DFT results

At the DFT (PBE) level, SnPbSTe in R3m shows a unit cell volume (hexagonal axes) of 360.1 Å³, a number of formula units Z of 3 and a volume per atom of 30.01 Å³.

According to DFT (PBE), Co3PdSiGe in Pm has a conventional cell volume (Z = 2) of 145.9 Å³.

At the r2SCAN+rVV10 level, In4SbSe3 in I4/mmm shows a unit-cell volume (16 atoms) of 406.2 Å³.

At the r2SCAN+rVV10 level, BaLaAuTeS2 in Cmcm shows a conventional cell volume of 715.2 Å³ and a number of atoms in the cell of 24.

According to r2SCAN meta-GGA, Pb2Si3C2Ge3 in R3m has a cell volume (hexagonal axes, 30 atoms) of 601.0 Å³.

At the MS-PBEl level, Ru3LiC in Pm-3m shows a unit-cell volume of 63.21 Å³ and a number of formula units Z of 1.

At the DFT (PBEsol) level, NbZr in Pmm2 shows a cell volume V (Z = 4) of 156.5 Å³.

At the r2SCAN meta-GGA level, SnMgTeO6 in P-31c shows a unit-cell volume (18 atoms) of 198.7 Å³ and a volume per atom of 11.04 Å³.